cubic pyrochlore Y₂Ge₂O₇, Zr on the Y site by r2SCAN with HSE06 band edges (remark: further charges may be stable) => zero phonon line (hole capture at charge 0) 4.50 eV, relaxation energy (hole capture at charge 0) 0.89 eV, mean phonon energy (hole capture at charge 0) 74 meV, lower bound on the Huang Rhys factor (hole capture at charge 0) 12.0, classical barrier to nonradiative capture (hole capture at charge 0) 3.69 eV, emission peak if radiative (hole capture at charge 0) 3.62 eV
Al₀.₈₄Nb₀.₁₆Ox glass by r2SCAN+rVV10 (remark: a learned potential made the glass) => density 3.66 g/cm³
GaRhTiMg [F4̄3m], temp. 600 K by r2SCAN => cubic forces at classical thermal displacements percent of harmonic 18, four phonon percent of heat carrying phonons scattering 12, tunnelling percent of conductivity 8
Pt₄Pd₄Sb [I4/mmm] by r2SCAN => absorption of a small sphere in water (400 to 700 nm) 15 μm²/μm³, absorption of a small sphere in water (700 to 1350 nm) 3.3 μm²/μm³